{"compound": "TiGe₂", "space_group": "P6₂22", "method": "DFT (r2SCAN)", "vibrational contribution to the entropy at 50 K [J/(mol K)]": 5.7, "vibrational contribution to the entropy at 100 K [J/(mol K)]": 26.4, "vibrational contribution to the entropy at 200 K [J/(mol K)]": 65.1, "vibrational contribution to the entropy at 298 K [J/(mol K)]": 92.1, "vibrational contribution to the entropy at 600 K [J/(mol K)]": 142.5, "vibrational contribution to the entropy at 1000 K [J/(mol K)]": 180.3}
{"compound": "Rb₂MnS₂", "space_group": "Ibam", "method": "r2SCAN+rVV10", "vibrational contribution to the entropy at 50 K [J/(mol K)]": 32.5, "vibrational contribution to the entropy at 100 K [J/(mol K)]": 81.0, "vibrational contribution to the entropy at 200 K [J/(mol K)]": 150.5, "vibrational contribution to the entropy at 298 K [J/(mol K)]": 196.5, "vibrational contribution to the entropy at 600 K [J/(mol K)]": 281.5, "vibrational contribution to the entropy at 1000 K [J/(mol K)]": 344.5}
{"compound": "Cu₂Ge(PO₄)₂(OH)₂·4H₂O", "space_group": "P2₁/c", "method": "DFT (r2SCAN)", "vibrational contribution to the entropy at 50 K [J/(mol K)]": 26, "vibrational contribution to the entropy at 100 K [J/(mol K)]": 96, "vibrational contribution to the entropy at 200 K [J/(mol K)]": 255, "vibrational contribution to the entropy at 298 K [J/(mol K)]": 397, "vibrational contribution to the entropy at 600 K [J/(mol K)]": 728, "vibrational contribution to the entropy at 1000 K [J/(mol K)]": 1024}
{"compound": "La₃Au₃Sb₄", "space_group": "I4̄3d", "method": "r2SCAN+rVV10", "vibrational contribution to the entropy at 50 K [J/(mol K)]": 76, "vibrational contribution to the entropy at 100 K [J/(mol K)]": 196, "vibrational contribution to the entropy at 200 K [J/(mol K)]": 352, "vibrational contribution to the entropy at 298 K [J/(mol K)]": 448, "vibrational contribution to the entropy at 600 K [J/(mol K)]": 620, "vibrational contribution to the entropy at 1000 K [J/(mol K)]": 747}
{"compound": "monoclinic ZnAs₂", "method": "DFT (r2SCAN)", "vibrational contribution to the entropy at 50 K [J/(mol K)]": 11.7, "vibrational contribution to the entropy at 100 K [J/(mol K)]": 34.8, "vibrational contribution to the entropy at 200 K [J/(mol K)]": 74.1, "vibrational contribution to the entropy at 298 K [J/(mol K)]": 101.1, "vibrational contribution to the entropy at 600 K [J/(mol K)]": 151.5, "vibrational contribution to the entropy at 1000 K [J/(mol K)]": 189.6}
{"compound": "KHg(CN)₂I", "space_group": "Cmcm", "method": "r2SCAN+rVV10", "vibrational contribution to the entropy at 50 K [J/(mol K)]": 56.0, "vibrational contribution to the entropy at 100 K [J/(mol K)]": 114.8, "vibrational contribution to the entropy at 200 K [J/(mol K)]": 197.4, "vibrational contribution to the entropy at 298 K [J/(mol K)]": 253.4, "vibrational contribution to the entropy at 600 K [J/(mol K)]": 359.8, "vibrational contribution to the entropy at 1000 K [J/(mol K)]": 441.7}
{"compound": "Cu₂WO₅", "space_group": "C2/m", "method": "DFT (r2SCAN)", "vibrational contribution to the entropy at 50 K [J/(mol K)]": 20.8, "vibrational contribution to the entropy at 100 K [J/(mol K)]": 59.2, "vibrational contribution to the entropy at 200 K [J/(mol K)]": 130.4, "vibrational contribution to the entropy at 298 K [J/(mol K)]": 186.4, "vibrational contribution to the entropy at 600 K [J/(mol K)]": 305.6, "vibrational contribution to the entropy at 1000 K [J/(mol K)]": 402.4}
{"compound": "Ba₃OTe₂", "space_group": "Pnma", "method": "r2SCAN+rVV10", "vibrational contribution to the entropy at 50 K [J/(mol K)]": 51.6, "vibrational contribution to the entropy at 100 K [J/(mol K)]": 120.6, "vibrational contribution to the entropy at 200 K [J/(mol K)]": 210.0, "vibrational contribution to the entropy at 298 K [J/(mol K)]": 266.4, "vibrational contribution to the entropy at 600 K [J/(mol K)]": 369.0, "vibrational contribution to the entropy at 1000 K [J/(mol K)]": 445.2}
{"compound": "CdZn₃Se₄", "space_group": "P4̄m2", "method": "r2SCAN+rVV10", "vibrational contribution to the entropy at 50 K [J/(mol K)]": 44.8, "vibrational contribution to the entropy at 100 K [J/(mol K)]": 116.0, "vibrational contribution to the entropy at 200 K [J/(mol K)]": 227.2, "vibrational contribution to the entropy at 298 K [J/(mol K)]": 301.6, "vibrational contribution to the entropy at 600 K [J/(mol K)]": 437.6, "vibrational contribution to the entropy at 1000 K [J/(mol K)]": 538.4}
{"compound": "Nd4N2Te3", "space_group": "Pnma", "method": "r2SCAN+rVV10", "vibrational contribution to the entropy at 50 K [J/(mol K)]": 52.2, "vibrational contribution to the entropy at 100 K [J/(mol K)]": 135.0, "vibrational contribution to the entropy at 200 K [J/(mol K)]": 251.1, "vibrational contribution to the entropy at 298 K [J/(mol K)]": 329.4, "vibrational contribution to the entropy at 600 K [J/(mol K)]": 477.9, "vibrational contribution to the entropy at 1000 K [J/(mol K)]": 590.4}
{"compound": "CdC₂O₄", "space_group": "P2₁/c", "method": "DFT (r2SCAN)", "vibrational contribution to the entropy at 50 K [J/(mol K)]": 12.6, "vibrational contribution to the entropy at 100 K [J/(mol K)]": 39.9, "vibrational contribution to the entropy at 200 K [J/(mol K)]": 88.2, "vibrational contribution to the entropy at 298 K [J/(mol K)]": 127.4, "vibrational contribution to the entropy at 600 K [J/(mol K)]": 214.2, "vibrational contribution to the entropy at 1000 K [J/(mol K)]": 291.2}
{"compound": "Ac2NiO4", "space_group": "I4/mmm", "method": "r2SCAN+U", "vibrational contribution to the entropy at 50 K [J/(mol K)]": 21.0, "vibrational contribution to the entropy at 100 K [J/(mol K)]": 62.3, "vibrational contribution to the entropy at 200 K [J/(mol K)]": 135.8, "vibrational contribution to the entropy at 298 K [J/(mol K)]": 191.8, "vibrational contribution to the entropy at 600 K [J/(mol K)]": 303.8, "vibrational contribution to the entropy at 1000 K [J/(mol K)]": 390.6}
{"compound": "BaLaAgSe₂S", "space_group": "Cmcm", "method": "r2SCAN+rVV10", "vibrational contribution to the entropy at 50 K [J/(mol K)]": 38.4, "vibrational contribution to the entropy at 100 K [J/(mol K)]": 100.8, "vibrational contribution to the entropy at 200 K [J/(mol K)]": 189.6, "vibrational contribution to the entropy at 298 K [J/(mol K)]": 246.0, "vibrational contribution to the entropy at 600 K [J/(mol K)]": 348.6, "vibrational contribution to the entropy at 1000 K [J/(mol K)]": 424.2}
{"compound": "SrNiOS", "space_group": "P4/nmm", "method": "DFT (r2SCAN)", "vibrational contribution to the entropy at 50 K [J/(mol K)]": 11.6, "vibrational contribution to the entropy at 100 K [J/(mol K)]": 36.4, "vibrational contribution to the entropy at 200 K [J/(mol K)]": 82.8, "vibrational contribution to the entropy at 298 K [J/(mol K)]": 116.8, "vibrational contribution to the entropy at 600 K [J/(mol K)]": 182.8, "vibrational contribution to the entropy at 1000 K [J/(mol K)]": 232.8}
{"compound": "MgV₄O₉", "space_group": "P4/n", "method": "r2SCAN+U", "vibrational contribution to the entropy at 50 K [J/(mol K)]": 13, "vibrational contribution to the entropy at 100 K [J/(mol K)]": 55, "vibrational contribution to the entropy at 200 K [J/(mol K)]": 157, "vibrational contribution to the entropy at 298 K [J/(mol K)]": 246, "vibrational contribution to the entropy at 600 K [J/(mol K)]": 449, "vibrational contribution to the entropy at 1000 K [J/(mol K)]": 616}
{"compound": "TlZrF₅", "space_group": "P2₁/c", "method": "DFT (r2SCAN)", "vibrational contribution to the entropy at 50 K [J/(mol K)]": 38.5, "vibrational contribution to the entropy at 100 K [J/(mol K)]": 81.9, "vibrational contribution to the entropy at 200 K [J/(mol K)]": 156.1, "vibrational contribution to the entropy at 298 K [J/(mol K)]": 212.1, "vibrational contribution to the entropy at 600 K [J/(mol K)]": 324.8, "vibrational contribution to the entropy at 1000 K [J/(mol K)]": 411.6}
{"compound": "TlMnCl₃", "space_group": "Pnma", "method": "r2SCAN+U+rVV10", "vibrational contribution to the entropy at 50 K [J/(mol K)]": 37.5, "vibrational contribution to the entropy at 100 K [J/(mol K)]": 87.5, "vibrational contribution to the entropy at 200 K [J/(mol K)]": 159.5, "vibrational contribution to the entropy at 298 K [J/(mol K)]": 206.0, "vibrational contribution to the entropy at 600 K [J/(mol K)]": 291.5, "vibrational contribution to the entropy at 1000 K [J/(mol K)]": 355.0}
{"compound": "chlorspodiosite (Ca₂(PO₄)Cl)", "method": "DFT (r2SCAN)", "vibrational contribution to the entropy at 50 K [J/(mol K)]": 8.8, "vibrational contribution to the entropy at 100 K [J/(mol K)]": 40.0, "vibrational contribution to the entropy at 200 K [J/(mol K)]": 107.2, "vibrational contribution to the entropy at 298 K [J/(mol K)]": 160.8, "vibrational contribution to the entropy at 600 K [J/(mol K)]": 275.2, "vibrational contribution to the entropy at 1000 K [J/(mol K)]": 370.4}
{"compound": "Cs3NpO4(OH)2·3H2O", "space_group": "C2/c", "method": "DFT (r2SCAN)", "vibrational contribution to the entropy at 50 K [J/(mol K)]": 80, "vibrational contribution to the entropy at 100 K [J/(mol K)]": 183, "vibrational contribution to the entropy at 200 K [J/(mol K)]": 342, "vibrational contribution to the entropy at 298 K [J/(mol K)]": 462, "vibrational contribution to the entropy at 600 K [J/(mol K)]": 720, "vibrational contribution to the entropy at 1000 K [J/(mol K)]": 937}
{"compound": "NdTeF", "space_group": "P4/nmm", "method": "DFT (r2SCAN)", "vibrational contribution to the entropy at 50 K [J/(mol K)]": 13.2, "vibrational contribution to the entropy at 100 K [J/(mol K)]": 40.2, "vibrational contribution to the entropy at 200 K [J/(mol K)]": 82.2, "vibrational contribution to the entropy at 298 K [J/(mol K)]": 109.8, "vibrational contribution to the entropy at 600 K [J/(mol K)]": 160.8, "vibrational contribution to the entropy at 1000 K [J/(mol K)]": 198.9}
{"compound": "Ba₂Pt₃O₈", "space_group": "R3̄m", "method": "DFT (r2SCAN)", "vibrational contribution to the entropy at 50 K [J/(mol K)]": 29, "vibrational contribution to the entropy at 100 K [J/(mol K)]": 83, "vibrational contribution to the entropy at 200 K [J/(mol K)]": 187, "vibrational contribution to the entropy at 298 K [J/(mol K)]": 277, "vibrational contribution to the entropy at 600 K [J/(mol K)]": 472, "vibrational contribution to the entropy at 1000 K [J/(mol K)]": 630}
{"compound": "Ba(BrO₃)₂", "space_group": "Fdd2", "method": "DFT (r2SCAN)", "vibrational contribution to the entropy at 50 K [J/(mol K)]": 46.8, "vibrational contribution to the entropy at 100 K [J/(mol K)]": 108.9, "vibrational contribution to the entropy at 200 K [J/(mol K)]": 198.9, "vibrational contribution to the entropy at 298 K [J/(mol K)]": 263.7, "vibrational contribution to the entropy at 600 K [J/(mol K)]": 398.7, "vibrational contribution to the entropy at 1000 K [J/(mol K)]": 507.6, "observed": "Ba(BrO3)2 (phase not stated): standard entropy = 243 J/(mol K) (298 K)"}
{"compound": "PbGaO(BO₃)", "space_group": "Pnma", "method": "DFT (r2SCAN)", "vibrational contribution to the entropy at 50 K [J/(mol K)]": 14.0, "vibrational contribution to the entropy at 100 K [J/(mol K)]": 40.6, "vibrational contribution to the entropy at 200 K [J/(mol K)]": 91.7, "vibrational contribution to the entropy at 298 K [J/(mol K)]": 134.4, "vibrational contribution to the entropy at 600 K [J/(mol K)]": 230.3, "vibrational contribution to the entropy at 1000 K [J/(mol K)]": 312.2}
{"compound": "Si-III", "method": "DFT (r2SCAN)", "vibrational contribution to the entropy at 50 K [J/(mol K)]": 0.9, "vibrational contribution to the entropy at 100 K [J/(mol K)]": 4.4, "vibrational contribution to the entropy at 200 K [J/(mol K)]": 12.8, "vibrational contribution to the entropy at 298 K [J/(mol K)]": 20.2, "vibrational contribution to the entropy at 600 K [J/(mol K)]": 35.7, "vibrational contribution to the entropy at 1000 K [J/(mol K)]": 48.1, "observed": "Si (Fd-3m): standard entropy = 18.83 J/(mol K) (298.15 K)"}